{"formula": "rhombohedral BiCO2I3", "sg": "R32", "xc": "r2SCAN+rVV10", "magnetic moment [μB per formula unit]": 0.00}
{"formula": "NiYScSiO6", "sg": "R3", "xc": "PBEsol+U", "remark": "another spin order may be lower", "magnetic moment [μB per formula unit]": 2.0}
{"formula": "orthorhombic Ba-Ag compound Ba3Ag2", "sg": "Cmmm", "xc": "r2SCAN", "magnetic moment [μB per formula unit]": 0.87}
{"formula": "monoclinic manganese iron tin fluoride MnFeSnF6", "sg": "C2", "xc": "LDA", "remark": "another spin order may be lower", "magnetic moment [μB per formula unit]": 9.0}